DFT results

formula & symmetry & theory & result \\
\hline
Li$_{2}$BeGe & Imm2 & optB88-vdW & conventional cell volume (8 atoms) 100.1 Å³ \\
Li$_{2}$SO$_{4}$ & Cmcm & r2SCAN & conventional cell volume (28 atoms) 271.6 Å³; volume per atom 9.700 Å³ \\
wurtzite BN & - & PET-OMat-S (machine-learned potential) & conventional cell volume (4 atoms) 23.86 Å³; volume per atom 5.964 Å³ \\
LiIrSSe & R3m & vdW-DF2 & conventional cell volume (hexagonal axes) 278.0 Å³; number of atoms in the cell 12 \\
BaZrO3 & I4/mcm & HSE06 & conventional cell volume (Z = 4) 294.6 Å³ \\
AgIn$_{2}$Cl$_{7}$ & R$\bar{3}$m & vdW-DF-cx & conventional cell volume (hexagonal axes) 722.6 Å³; number of atoms in the cell 30 \\
Ba$_{3}$Al$_{2}$Si$_{2}$ & Immm & r2SCAN & conventional cell volume 443.2 Å³; number of atoms in the cell 14 \\
Ga4Sb3P & P-43m & CHGNet 0.3.0 (machine-learned potential) & conventional cell volume (8 atoms) 216.2 Å³ \\
La$_{2}$Pd$_{2}$Si & C2/c & r2SCAN & conventional cell volume (20 atoms) 444.2 Å³; volume per atom 22.21 Å³ \\
VWN$_{2}$ & Pmm2 & PBE & conventional cell volume 38.00 Å³; number of atoms in the cell 4 \\
La$_{4}$Pd$_{2}$HfTe$_{8}$ & I$\bar{4}$ & r2SCAN+rVV10 & conventional cell volume 902.7 Å³; number of formula units Z 2 \\
Ti$_{11}$Rh$_{4}$Pd$_{9}$ & Cmmm & r2SCAN & conventional cell volume 739.2 Å³; number of atoms in the cell 48 \\
BaCuAgSnGe & Imm2 & HSE06 & conventional cell volume (10 atoms) 237.3 Å³ \\
ordered InP$_{0.25}$As$_{0.75}$ & Pmm2 & PBEsol & conventional cell volume (8 atoms) 220.3 Å³ \\
Ag$_{2}$Au$_{6}$InSb & C2 & r2SCAN & conventional cell volume 373.4 Å³; number of formula units Z 2; volume per atom 18.67 Å³ \\
Li$_{2}$IrSi & F$\bar{4}$3m & HSE06 & conventional cell volume (16 atoms) 192.0 Å³; volume per atom 12.00 Å³ \\